Computed values

* Cs2Hg2SnCl4 in I4/mmm, No. 139: r²SCAN+rVV10 energy above hull 51 meV/atom, cohesive energy 2.73 eV/atom, states at Fermi level 0.05 per eV per atom, unenhanced Sommerfeld coefficient 1.17 mJ/(mol K²), density 5.43 g/cm³, formation energy with spin-orbit coupling -1.418 eV/atom
* K2CdTl3 in Cm: r2SCAN meta-GGA energy above hull 7 meV/atom, cohesive energy 1.68 eV/atom, states at Fermi level 0.36 per eV per atom, unenhanced Sommerfeld coefficient 5.04 mJ/(mol K²), density 6.63 g/cm³, formation energy with spin-orbit coupling -0.209 eV/atom
* RhPtBe4 in F222, No. 22: r²SCAN, harmonic ratio of the lowest phonon gap's upper edge to its lower (1 if there is no gap) by r2SCAN 1, zero-point energy by r2SCAN 62.8 meV per atom, vibrational entropy at 298 K by r2SCAN 117.0 J/(mol K)
* SrPd4Sn4 in I4/m, No. 87: r2SCAN meta-GGA energy above hull 94 meV/atom, cohesive energy 4.02 eV/atom, states at Fermi level 0.18 per eV per atom, unenhanced Sommerfeld coefficient 3.87 mJ/(mol K²), density 7.68 g/cm³, formation energy with spin-orbit coupling -0.539 eV/atom
* Tm8Rh5C12 in C2/m, No. 12: r2SCAN meta-GGA energy above hull 34 meV/atom, states at Fermi level 0.18 per eV per atom, unenhanced Sommerfeld coefficient 10.8 mJ/(mol K²), density 9.63 g/cm³
* Y12MgCu6 in Im-3: r2SCAN meta-GGA energy above hull 17 meV/atom, cohesive energy 4.07 eV/atom, states at Fermi level 0.54 per eV per atom, unenhanced Sommerfeld coefficient 24.3 mJ/(mol K²), density 5.00 g/cm³
* Ag5Au6Ge in Immm, No. 71: r2SCAN meta-GGA energy above hull 56 meV/atom, cohesive energy 3.24 eV/atom, states at Fermi level 0.30 per eV per atom, unenhanced Sommerfeld coefficient 8.5 mJ/(mol K²), density 14.24 g/cm³, formation energy with spin-orbit coupling -0.009 eV/atom
* Co3NiIn6 in Cm, double counting: fixed, bands: pbesol, kelvin: 600: PBEsol+DMFT at 600 K with a fixed double counting magnetic ions' share of the states at the poorer edge of the gap by DMFT, taken as 0 if there is no gap or a wide band sets it 0.00 %, electronic heat capacity coefficient by DMFT 38 mJ/(mol K²)
* Ta9W in P2_1/m, No. 11: r2SCAN meta-GGA energy above hull 10 meV/atom, cohesive energy 7.98 eV/atom, states at Fermi level 1.10 per eV per atom, unenhanced Sommerfeld coefficient 25.8 mJ/(mol K²), density 16.9 g/cm³, formation energy with spin-orbit coupling -0.020 eV/atom
* MnPtSi in Pnma, No. 62: r2SCAN meta-GGA energy above hull 0.0 meV/atom, cohesive energy 5.19 eV/atom, states at Fermi level 0.40 per eV per atom, unenhanced Sommerfeld coefficient 2.82 mJ/(mol K²), density 10.63 g/cm³, formation energy with spin-orbit coupling -0.655 eV/atom
* Er2Ru2O7 in Fd-3m: r2SCAN meta-GGA isochoric heat capacity (50 K) 34 J/(mol K), isochoric heat capacity (100 K) 86 J/(mol K), isochoric heat capacity (200 K) 167 J/(mol K), isochoric heat capacity (298 K) 211 J/(mol K), isochoric heat capacity (600 K) 255 J/(mol K), isochoric heat capacity (1000 K) 267 J/(mol K)
* Hf2MnIr2PtAl2 in P-4m2: PBEsol+DMFT electronic heat capacity coefficient γ 7.304 mJ/(mol K²)
* KCuPaS4 in P21/m: r2SCAN meta-GGA energy above hull 27 meV/atom, cohesive energy 4.63 eV/atom, states at Fermi level 0.11 per eV per atom, unenhanced Sommerfeld coefficient 1.82 mJ/(mol K²), density 4.85 g/cm³, formation energy with spin-orbit coupling -1.361 eV/atom
* GeSi3 in P-6m2, No. 187: PET-OMAD-S (machine-learned potential) lowest optical phonon at the zone centre (negative if imaginary) 58.79 cm⁻¹, mean linear thermal expansion coefficient at 300 K 1.759 10⁻⁶/K, thermal expansion coefficient across the c axis at 300 K 4.497 10⁻⁶/K, thermal expansion coefficient along the c axis at 300 K -3.718 10⁻⁶/K, mean Grüneisen parameter at 300 K 0.258, heat capacity at constant pressure at 300 K 83.60 J/(mol K)
* RuIr2Ge in Fm-3m, No. 225: PBEsol+DMFT electronic heat capacity coefficient γ 33.080 mJ/(mol K²)
* Mg2Sn3 in Imma, No. 74: r2SCAN meta-GGA energy above hull 150 meV/atom, cohesive energy 2.65 eV/atom, states at Fermi level 0.39 per eV per atom, unenhanced Sommerfeld coefficient 4.65 mJ/(mol K²), density 5.28 g/cm³, formation energy with spin-orbit coupling -0.004 eV/atom